We ran PBEsol+DMFT on CrB (Cmcm) and found that its electronic heat capacity coefficient γ is 3.998 mJ/(mol K²).
When VTaP2 (Imm2) is calculated with PBEsol+DMFT, the electronic heat capacity coefficient γ is 1.380 mJ/(mol K²).
We ran PBEsol+DMFT on RuBi2 (Fm-3m) and found that its electronic heat capacity coefficient γ is 6.573 mJ/(mol K²).
When Ca2Pd4AgSb3 (P-4m2) is calculated with PBEsol+DMFT, the electronic heat capacity coefficient γ is 12.06 mJ/(mol K²).